Calculated properties

MnPtO3 (R-3, rhombohedral); DFT-PBEsol; average volume per atom 11.1 Å^3/atom
In2ThBr6 (C2/c, monoclinic); r2SCAN+rVV10; average volume per atom 31.7 Å^3/atom
Ni2CrWO8 (P1, triclinic); DFT (r2SCAN); average volume per atom 10.0 Å^3/atom
NbCo2Al3 (P4/mmm, tetragonal); DFT (LDA); average volume per atom 12.6 Å^3/atom